Crystal & Space group & Case & Theory & Result \\
\hline
TiRu$_3$ intermetallic & P6$_3$/mmc & - & GGA-PBEsol & mean density of states in a window of roughly ±0.2 eV centred on E$_F$ 1.155 states/eV per atom \\
Sr$_2$Cu$_2$CoO$_2$Se$_2$ & I4/mmm & (100) surface, slab thickness = 3.9 Å & LDA+SOC & mean density of states in a window of roughly ±0.2 eV centred on E$_F$ 0.576 states/eV per atom; largest atomic spin magnetic moment 2.114 μB; maximum absolute site-resolved orbital moment m$_{orb}$ 0.221 μB \\
HNiSe$_2$ & Pmn2$_1$ & lattice fixed to that of HNiS$_2$ & rev-vdW-DF2 & mean density of states in a window of roughly ±0.2 eV centred on E$_F$ 0.345 states/eV per atom \\
IrRhZnAl intermetallic & F-43m & - & r²SCAN & mean density of states in a window of roughly ±0.2 eV centred on E$_F$ 0.237 states/eV per atom; average Fermi velocity 9.661 10⁵ m/s \\
Co$_3$NiAl$_4$ intermetallic & P3m1 & - & r²SCAN & mean density of states in a window of roughly ±0.2 eV centred on E$_F$ 0.598 states/eV per atom; DOS spin polarization near E$_F$ -40.39 %; largest atomic spin magnetic moment 1.820 μB \\
SiSe$_2$F$_5$ & C2/m & - & rVV10 & mean density of states in a window of roughly ±0.2 eV centred on E$_F$ 0.137 states/eV per atom \\
Hf$_2$GaBi$_3$ intermetallic & P-4m2 & - & GGA-PBEsol & mean density of states in a window of roughly ±0.2 eV centred on E$_F$ 0.455 states/eV per atom; VRH shear modulus G 54.08 GPa; aggregate Young's modulus Y (VRH) 134.7 GPa; C11 140.3 GPa; C12 66.25 GPa; C13 52.80 GPa \\
Y$_4$PdCu$_2$Zn intermetallic & R-3m & - & BEEF-vdW & mean density of states in a window of roughly ±0.2 eV centred on E$_F$ 0.650 states/eV per atom \\
MgSc$_2$Zn intermetallic & P4mm & - & WC & mean density of states in a window of roughly ±0.2 eV centred on E$_F$ 1.115 states/eV per atom; average Fermi velocity 2.826 10⁵ m/s \\
Cr$_3$Cu intermetallic & Cmmm & - & GGA-PBEsol & mean density of states in a window of roughly ±0.2 eV centred on E$_F$ 0.819 states/eV per atom; average Fermi velocity 3.716 10⁵ m/s \\
zirconium tantalum carbide ZrTa$_2$C$_3$ & I4/mmm & +2.4% strain along [100], no Poisson relaxation & r²SCAN & mean density of states in a window of roughly ±0.2 eV centred on E$_F$ 0.294 states/eV per atom; E$_{strained}$ − E$_{unstrained}$ 11.11 meV per atom; σ (uniaxial, tension positive) 12.27 GPa \\
SrMg4Ge3 & P4/mmm & - & r²SCAN & mean density of states in a window of roughly ±0.2 eV centred on E$_F$ 0.114 states/eV per atom; VRH shear modulus G 42.85 GPa; aggregate Young's modulus Y (VRH) 101.4 GPa; C11 117.6 GPa; C12 15.48 GPa; C13 26.10 GPa \\